At the r2SCAN meta-GGA level, a (110) thin film of Ba3Zn2Ge4 (barium zinc germanide) (~8 Å thick, indexed on the ordered crystal's axes, outermost Zn replaced by Hg) shows a computed electronic band gap of 0.00 eV.

According to HSE06 hybrid DFT, InTiNbO6 (indium titanium niobium oxide) in P-31c, #163 has a computed electronic band gap of 4.05 eV.

At the HSE06 hybrid DFT level, MgGe(BO3)2 in R-3, #148 shows a computed electronic band gap of 6.66 eV.

According to HSE06 hybrid DFT, C7H4ClFO in P21/c, #14 has a computed electronic band gap of 4.11 eV.

At the HSE06 hybrid DFT level, the Eu-Zn-Sn compound EuZnSn in Pnma, #62 shows a computed electronic band gap of 0.00 eV.

According to HSE03, TlFeSe2 in C2/m (remark: not the ground state; doubtful) has a computed electronic band gap of 0.00 eV. In experiments on it, the band gap is 0.68 eV (electrical conductivity vs temperature).

At the HSE06 hybrid DFT level, Y4Ti2Nb2O15 in Imm2 shows a computed electronic band gap of 4.23 eV.

At the HSE06 hybrid DFT level, LaTiO3 in R-3c shows a computed electronic band gap of 1.95 eV. When LaTiO3 (phase not stated) is measured, the band gap is 0.2 eV (Mott insulating phase, approximate).